At the GGA-PBEsol level, SnMg2Ge2O8 (C2/m) shows a unit-cell volume (Z = 2) of 286.0 Å³.
According to r²SCAN, Pt28Ni9 (R-3) has a unit-cell volume (hexagonal axes) of 1594 Å³ and a number of formula units Z of 3.
According to HSE12s, RuVGe (P-6m2) has a unit-cell volume of 40.75 Å³ and a number of atoms in the cell of 3.
At the r²SCAN level, Sr6ScAlB6O18 (R-3) shows a unit-cell volume (hexagonal axes) of 1130 Å³, a number of atoms in the cell of 96 and a volume per atom of 11.77 Å³.
According to r2SCAN+rVV10, Mg3As2 (Ia-3) has a unit-cell volume of 1875 Å³ and a number of atoms in the cell of 80.
At the HSE level, TlCs2PO4 (Imm2) shows a unit-cell volume of 351.1 Å³ and a number of atoms in the cell of 16.
According to GGA-PBEsol, hafnium orthosilicate (I41/amd) has a unit-cell volume of 256.6 Å³, a number of atoms in the cell of 24 and a volume per atom of 10.69 Å³.
At the PBE+D3(BJ) level, AlGaP2 (R3m) shows a unit-cell volume (hexagonal axes) of 243.5 Å³ and a number of formula units Z of 3.
At the PET-MAD-S 1.6 (machine-learned potential) level, Zr5VC6 (C2/m) shows a unit-cell volume of 297.7 Å³ and a number of formula units Z of 2.
At the MACE-MPA-0 (machine-learned potential) level, VCuTeSe (Pmm2) (remark: doubtful: it relaxed to a cell whose proportions differ from the given one's by over 8%) shows a unit-cell volume (4 atoms) of 100.8 Å³.
According to HSE, SnWV6 (Pm-3) has a unit-cell volume of 114.4 Å³, a number of atoms in the cell of 8 and a volume per atom of 14.30 Å³.
According to r2SCAN+D3(BJ), Pt2ZrS6 (C2/m) has a unit-cell volume of 360.4 Å³, a number of atoms in the cell of 18 and a volume per atom of 20.02 Å³.
According to r2SCAN+U, Ti3V2O11 (C2) has a unit-cell volume (Z = 2) of 371.5 Å³.
According to r²SCAN, YBi2ScO8 (C2/c) has a unit-cell volume (Z = 4) of 624.0 Å³.
According to r2SCAN+rVV10, Be3MgC8 (Immm) has a unit-cell volume (24 atoms) of 248.0 Å³.
At the PET-OMat-S (machine-learned potential) level, CaZn2Sb2 (P-3m1) shows a unit-cell volume of 130.9 Å³ and a number of formula units Z of 1.